Calculated properties

cubic TiWTa₂ [F-43m, cubic] was studied in PET-OMAD-S (machine-learned potential), where its volume of the unit cell equals 266.3 Å³ and its number of atoms in the cell equals 16. Within PET-OMat-S (machine-learned potential), Ga4Sb3P [P-43m] is found to have a volume of the unit cell of 220.6 Å³, a number of formula units Z of 1 and a volume per atom of 27.57 Å³. tetragonal Y₅CS₄ [I4/mmm, tetragonal] was studied in r²SCAN, where its volume of the unit cell equals 408.0 Å³ and its number of formula units Z equals 2. Within GGA-PBEsol, tetragonal Ni₃Fe₂Mn₅ [P4/mmm, tetragonal] is found to have a volume of the unit cell (10 atoms) of 113.2 Å³. Within PET-OMat-S (machine-learned potential), trigonal Sn₆GeSi₅ [P3m1, trigonal] is found to have a volume of the unit cell of 338.9 Å³ and a number of formula units Z of 1. GaB3As4 [R3m] was studied in GFN1-xTB (tight binding), where its volume of the unit cell (hexagonal axes) equals 371.4 Å³, its number of atoms in the cell equals 24 and its volume per atom equals 15.48 Å³. Within GGA-PBEsol, tetragonal In₄La₃Ge [I4/mcm, tetragonal] is found to have a volume of the unit cell (32 atoms) of 874.6 Å³ and a volume per atom of 27.33 Å³. Within GGA-PBEsol, monoclinic Cu₂NiPt [Cm, monoclinic] is found to have a volume of the unit cell (Z = 2) of 97.29 Å³. Within LDA, orthorhombic Al₂PtCu [Pmmm, orthorhombic] is found to have a volume of the unit cell (4 atoms) of 53.59 Å³ and a volume per atom of 13.40 Å³. orthorhombic Sc₃SiTe₂ [Immm, orthorhombic] was studied in N12, where its volume of the unit cell equals 267.4 Å³ and its number of formula units Z equals 2. Within PET-OMAD-S (machine-learned potential), hexagonal Ru₅Ti [P-62m, hexagonal] is found to have a volume of the unit cell of 81.44 Å³ and a number of atoms in the cell of 6. Within r2SCAN+rVV10, monoclinic ZrIn₂BaCl₈ [P2/m, monoclinic] is found to have a volume of the unit cell of 371.6 Å³ and a number of formula units Z of 1. NaLiNpO4 [Imma] was studied in r²SCAN, where its volume of the unit cell equals 373.8 Å³, its number of atoms in the cell equals 28 and its volume per atom equals 13.35 Å³. Within PET-OMat-S (machine-learned potential), monoclinic Al₂GaYN₄ [Cm, monoclinic] is found to have a volume of the unit cell of 204.3 Å³ and a number of formula units Z of 2. tetragonal MgPt₂La₂ [P4/mbm, tetragonal] was studied in PET-OMAD-S (machine-learned potential), where its volume of the unit cell equals 242.0 Å³ and its number of formula units Z equals 2. Within GGA-PBEsol, orthorhombic Cd₂CaSSe₂ [Imm2, orthorhombic] is found to have a volume of the unit cell of 345.7 Å³ and a number of atoms in the cell of 12.